DFT results

Task: estimate the MACE-MPA-0 (machine-learned potential) result for Cu4MgS3Te2 in R3m.
Answer: volume per atom 21.9 A^3/atom